[r2SCAN] Mg2La2CuAgP4 (Cm): volume of the conventional unit cell (Z = 2) = 427.6 Å³, volume per atom = 21.38 Å³
[r2SCAN] ScAl5N5 (P3m1): volume of the conventional unit cell = 624.8 Å³, number of atoms in the cell = 55
[GFN1-xTB (tight binding)] ordered W0.5Mo0.5S1.75Se0.25 (P3m1): volume of the conventional unit cell (12 atoms) = 209.9 Å³
[r2SCAN] ordered VW0.5Mo0.5Si4 (Cmm2): volume of the conventional unit cell = 312.5 Å³, number of atoms in the cell = 24
[r2SCAN] Ta5GeB2 (I4/mcm): volume of the conventional unit cell (32 atoms) = 453.4 Å³, volume per atom = 14.17 Å³
[PBEsol] TiCoNiZn (F-43m): volume of the conventional unit cell = 190.8 Å³, number of formula units Z = 4
[PBEsol] Ba3Sr3As4P2 (P-62m): volume of the conventional unit cell = 377.8 Å³, number of formula units Z = 1
[GFN1-xTB (tight binding)] Ga3PAs2 (I-4m2): volume of the conventional unit cell (12 atoms) = 281.6 Å³
[r2SCAN] Ba3Pd2Cd2 (Immm): volume of the conventional unit cell = 455.1 Å³, number of formula units Z = 2
[MACE-MPA-0 (machine-learned potential)] Ru2Ni3 (C2/m): volume of the conventional unit cell = 122.9 Å³, number of atoms in the cell = 10
[rSCAN] TiGe (P6_3/mmc): volume of the conventional unit cell (Z = 2) = 68.91 Å³, volume per atom = 17.23 Å³
[PBE] TiTaOs2 (Fm-3m): volume of the conventional unit cell = 248.5 Å³, number of atoms in the cell = 16